Simulation summary

At the PBEsol level, Ca4Ir2RuPtN4 in Fmmm shows a density of states within about 0.4 eV of the Fermi level of 0.354 states/eV per atom.
According to r2SCAN+D3(BJ), N2Te3O in Cc has a density of states within about 0.4 eV of the Fermi level of 0.221 states/eV per atom.